MgY₂CrB (P4/mmm); PBEsol (remark: another spin order may be lower); net magnetic moment: 2.18 μB per formula unit
Ta₂MoAs (P4/nmm); r2SCAN+rVV10; total magnetization per formula unit: 0.00 Bohr magnetons
AuNiF₃ (R3̄); PBE+U (remark: another spin order may be lower); total magnetic moment: 2.0 μB/formula unit
Mg₆Se₅S (C2/m); HSE06; magnetic moment: 0.00 μB/formula unit
Co₃N (P6̄m2); PBEsol (remark: another spin order may be lower); magnetic moment: 3.58 μB per formula unit
NaInSe₂ (R3̄m); r2SCAN+rVV10; total magnetic moment per formula unit: 0.00 μB
TbLaTe₆ (Amm2); r²SCAN (remark: not the ground state); magnetic moment per formula unit: 5.99 μB
Al₃Se₂S (C2/m); HSE06; total magnetic moment: 0.00 μB per formula unit
NP-LaPdSn; r²SCAN; total spin moment per formula unit: 0.00 μB
AgPd₂Al₅O₁₀H₂ (R3̄m); r²SCAN; net magnetic moment: 0.00 μB per formula unit
Co₂NiPtCu₄ (P4mm); LDA (remark: another spin order may be lower); total spin moment per formula unit: 3.83 μB
KMn₃O₆ (P2/m); r²SCAN; total spin moment: 0.00 μB per formula unit
TcMnOs₆ (P6̄m2); r²SCAN; total magnetic moment per formula unit: 0.94 μB
BaSiN₂ (Cmce); LDA; magnetic moment per formula unit: 0.00 μB
3R-NbSe₂; optB86b-vdW; total moment μ_tot: 0.00 μB per formula unit
Mn₃Ge₂Te₆ (P3̄1c); r²SCAN; net moment: 5.00 μB/formula unit
Ho2Mn2O7 (Fd-3m); r2SCAN+U (remark: 4f moments left out); magnetic moment: 6.00 μB per formula unit
Li₆PdPt₂ (P6/mmm); r2SCAN+rVV10; total spin moment: 0.00 μB/formula unit
Sc₂MgHf (Pmm2); r2SCAN+rVV10 (remark: the magnetic order is undecided); magnetic moment per formula unit: 0.30 μB
tetragonal GeO₂; r²SCAN; net magnetic moment: 0.00 μB/formula unit
FeNb₂S₆ (Cc); PBEsol (remark: another spin order may be lower); total magnetic moment per formula unit: 0.83 μB
Gd₆MgCoCu (Immm); r²SCAN; net magnetic moment: 46.40 μB per formula unit
CrCo3 (I4/mmm); r²SCAN; total spin moment: 5.01 μB per formula unit
CoGa₂ (Fddd); r²SCAN; magnetic moment per formula unit: 1.00 μB